SevenNet-l3i5 (machine-learned potential) predicts that wurtzite beryllium oxide (space group #186) has a volume of the conventional unit cell (Z = 2) of 27.94 Å³.